DFT results

trigonal FeCoGa intermetallic (P3m1) / PBEsol / formation energy from the elements: -0.2 eV per atom